the Tl(0001)–1L-HfS2 interface was studied in r²SCAN+rVV10, where its unrelaxed interfacial cleavage energy equals 0.553 J m⁻², its monolayer–substrate separation equals 2.94 angstrom, its work function Φ of the contact equals 3.58 eV and its vacuum level (VL) shift due to the added sheet equals 1.46 eV.
the Pd(100)–1L-ZrSe3 interface was studied in r²SCAN+rVV10 (remark: the sheet didn't stay whole), where its unrelaxed interfacial cleavage energy equals 2.00 J m⁻², its monolayer–substrate separation equals 2.24 angstrom, its work function Φ of the contact equals 5.15 eV and its vacuum level (VL) shift due to the added sheet equals -0.148 eV.
monolayer MoSSe (S side down) on NbN(100) was studied in r²SCAN+rVV10, where its unrelaxed interfacial cleavage energy equals 1.35 J m⁻², its monolayer–substrate separation equals 2.69 angstrom, its work function Φ of the contact equals 3.20 eV and its vacuum level (VL) shift due to the added sheet equals 0.870 eV.
Within r²SCAN+rVV10, the Pt(111)–1L-HfSe2 interface is found to have an unrelaxed interfacial cleavage energy of 0.938 J m⁻², a monolayer–substrate separation of 2.503 angstrom, a work function Φ of the contact of 5.852 eV and a vacuum level (VL) shift due to the added sheet of -0.826 eV.
Within r²SCAN+rVV10, the Al(111)–1L-PtSe2 interface is found to have an unrelaxed interfacial cleavage energy of 0.676 J m⁻², a monolayer–substrate separation of 2.58 angstrom and a work function Φ of the contact of 4.08 eV.
the CuZn(110)–1L-phosphorene interface was studied in r²SCAN+rVV10, where its unrelaxed interfacial cleavage energy equals 1.014 J m⁻², its monolayer–substrate separation equals 2.505 angstrom, its work function Φ of the contact equals 4.702 eV and its vacuum level (VL) shift due to the added sheet equals 0.001 eV.
the Ti2CCl2–1L-PdSe2 interface was studied in r²SCAN+rVV10, where its unrelaxed interfacial cleavage energy equals 0.233 J m⁻², its monolayer–substrate separation equals 3.26 angstrom, its work function Φ of the contact equals 4.63 eV and its vacuum level (VL) shift due to the added sheet equals 0.103 eV.
Within r²SCAN+rVV10, monolayer ZrSe2 on Os(0001) (remark: the sheet didn't stay whole) is found to have an unrelaxed interfacial cleavage energy of 1.92 J m⁻², a monolayer–substrate separation of 2.30 angstrom, a work function Φ of the contact of 5.40 eV and a vacuum level (VL) shift due to the added sheet of -0.421 eV.
monolayer WS2 on Ir(111) was studied in r²SCAN+rVV10, where its unrelaxed interfacial cleavage energy equals 1.252 J m⁻², its monolayer–substrate separation equals 2.311 angstrom, its work function Φ of the contact equals 5.600 eV and its vacuum level (VL) shift due to the added sheet equals -0.945 eV.
Within r²SCAN+rVV10, monolayer MoTe2 on Mo(110) is found to have an unrelaxed interfacial cleavage energy of 1.59 J m⁻², a monolayer–substrate separation of 2.62 angstrom, a work function Φ of the contact of 4.77 eV and a vacuum level (VL) shift due to the added sheet of -0.525 eV.
the Sb(0001)–1L-HfS2 interface was studied in r²SCAN+rVV10, where its unrelaxed interfacial cleavage energy equals 0.247 J m⁻², its monolayer–substrate separation equals 3.309 angstrom, its work function Φ of the contact equals 4.425 eV and its vacuum level (VL) shift due to the added sheet equals 0.676 eV.
Within r²SCAN+rVV10, the W(110)–1L-α-In2Se3 (tetrahedral In down) interface (remark: the sheet didn't stay whole) is found to have an unrelaxed interfacial cleavage energy of 5.00 J m⁻², a monolayer–substrate separation of 2.00 angstrom, a work function Φ of the contact of 4.99 eV and a vacuum level (VL) shift due to the added sheet of 0.500 eV.
the 1T-TaS2–1L-GaS interface was studied in r²SCAN+rVV10, where its unrelaxed interfacial cleavage energy equals 0.250 J m⁻², its monolayer–substrate separation equals 3.329 angstrom and its work function Φ of the contact equals 5.204 eV.
Within r²SCAN+rVV10, the W(100)–1L-MoSi2N4 interface is found to have an unrelaxed interfacial cleavage energy of 1.056 J m⁻², a monolayer–substrate separation of 2.35 angstrom, a work function Φ of the contact of 4.187 eV and a vacuum level (VL) shift due to the added sheet of -0.725 eV.
the Zn(0001)–1L-TiS3 interface was studied in r²SCAN+rVV10, where its unrelaxed interfacial cleavage energy equals 0.484 J m⁻², its monolayer–substrate separation equals 3.121 angstrom, its work function Φ of the contact equals 4.316 eV and its vacuum level (VL) shift due to the added sheet equals 0.647 eV.
the VSe2–1L-PtS2 interface was studied in r²SCAN+rVV10, where its unrelaxed interfacial cleavage energy equals 0.275 J m⁻², its monolayer–substrate separation equals 3.341 angstrom, its work function Φ of the contact equals 5.226 eV and its vacuum level (VL) shift due to the added sheet equals 0.047 eV.